compound & space group & system & functional & remark & result \\
\hline
ordered zinc-blende In$_{0.5}$Ga$_{0.5}$As & - & interstitial hydrogen (H$_\text{i}$) diffusion, +1 charge state & RPA+ on r²SCAN's orbitals & - & activation energy for migration along [0 1 0] 0.72 eV \\
YAsSe & Pnma & neutral v$_\text{Y}$ defect, Y-rich & r2SCAN & - & formation energy without structural relaxation 7.70 eV; Δμ$_{tot}$ 0.0 Bohr magnetons \\
sulvanite Cu3NbS4 & P-43m & S vacancy, in the growth that favours it most & r²SCAN with HSE06 band edges & further charges may be stable & defect formation energy at mid-gap 3.19 eV \\
Ba-La-Ag compound BaLaAg$_3$ & Cmcm & - & r2SCAN & - & 5p-projected electron count per Ba site in the occupied bands 6.0; Ba 5p-band center vs. E$_F$ (occupied states) -14.09 eV; 5d-projected electron count per La site in the occupied bands 2.2; La 5d-band center vs. E$_F$ (occupied states) -1.50 eV; 4f-projected electron count per La site in the occupied bands 0.1; La 4f-band center vs. E$_F$ (occupied states) -1.58 eV \\
AuTiF$_6$ (gold titanium fluoride) & C2/m & - & HSE06 & - & theoretical energy gap 3.1 eV \\
Ir-Pd-In compound IrPd$_2$In$_4$ & I4/mmm & 193Ir Mössbauer spectroscopy & r2SCAN & - & Ir isomer shift relative to Ir metal -1.53 mm/s \\
Bi$_{12}$NiO$_{20}$ (bismuth nickel oxide) & I23 & (100) slab, top layer 2 O, then Bi$_2$O$_2$ & r2SCAN & - & work function Φ 5.4 eV \\
Ag1 Cu4 Tm1 & F4̄3m & - & r2SCAN & - & reflectance at 450 nm 54 %; reflectance at 550 nm 63 %; reflectance at 633 nm 56 %; reflectance at 650 nm 54 % \\